DFT results

Q: What does r2SCAN give for V3FeCo4 [Amm2]?
A: The average volume per atom is 11.7 A^3/atom.

Task: estimate the r2SCAN result for Ba2BiCoO6 [I4/mmm].
Answer: bandgap calculated with spin–orbit coupling (SOC) 0.07 eV

Task: estimate the HSE06 result for MgAgAs-type ErPtSb(1 0 0) (outermost layer Pt, subsurface ErSb, from the bulk band edges) (remark: 4f levels left out).
Answer: surface IP 4.21 eV

Task: estimate the r2SCAN+rVV10 result for AgMn2InSe4 [I-42m].
Answer: maximum phonon wavenumber 245 cm^-1, highest zone-center longitudinal optical phonon frequency 245 cm^-1, DOS-weighted average phonon frequency ωav 138 cm^-1, θD (from mean phonon frequency) 265 K, largest phonon band gap 13 cm^-1 and zero-point energy (ZPE) 25.7 meV atom⁻¹

Task: estimate the r2SCAN result for V(Si)^{×} in NiPdSi2 [P21/m] (site 2e at 0.16 0.25 0.92, Si-rich).
Answer: ΔEf without atomic relaxation 1.41 eV and change in total magnetic moment 0.0 Bohr magnetons

Q: What does r2SCAN give for Hf4N [Pmna]?
A: The compression modulus is 144 GPa.

Q: What does r2SCAN+rVV10 give for AuGaSe2 [P42/m] (remark: without LO-TO splitting)?
A: The highest optical phonon frequency at Γ is 285 cm^-1.

Task: estimate the r2SCAN+U result for PbNiO3 [R-3].
Answer: average volume per atom 12.0 A^3/atom